r2SCAN meta-GGA predicts that Nb5Ag3 [C2/m] has a cell volume of 284.7 Å³, a number of formula units Z of 2 and a volume per atom of 17.79 Å³.
HSE06 hybrid DFT predicts that Zr2FeAl3 [P63/mmc] (remark: not the ground state; doubtful) has a unit-cell volume (12 atoms) of 207.7 Å³.
GGA-PBE predicts that LaWC [P4/nmm] has a unit cell volume of 122.1 Å³, a number of atoms in the cell of 6 and a volume per atom of 20.35 Å³.
GGA-PBEsol gives Ni3AuSn2Bi [P1] a unit cell volume of 123.1 Å³ and a number of atoms in the cell of 7.
r2SCAN+rVV10 predicts that Sn4O(PO4)2 [I-4] has a cell volume V (30 atoms) of 481.5 Å³ and a volume per atom of 16.05 Å³.
vdW-DF predicts that HfNb2WC3 [R3m] has a unit cell volume (hexagonal axes) of 271.1 Å³ and a number of formula units Z of 3.
GGA-PBE predicts that YNbO4 [P21/c] has a volume of the conventional unit cell of 160.6 Å³ and a number of atoms in the cell of 12.
GGA-PBE predicts that LaAlO3 [P63/mmc] has a conventional cell volume (10 atoms) of 139.7 Å³.
r2SCAN meta-GGA predicts that V2PtN [P63/mmc] has a unit cell volume (8 atoms) of 92.72 Å³ and a volume per atom of 11.59 Å³.
HSE06 hybrid DFT gives Fr2ZrH6 [P-3m1] a cell volume V (9 atoms) of 194.5 Å³.
r2SCAN+U gives La2NiTiO6 [P-1] a cell volume V of 489.2 Å³ and a number of atoms in the cell of 40.
GGA-PBEsol predicts that EuZrC4 [C2/m] has a unit cell volume of 153.3 Å³ and a number of formula units Z of 2.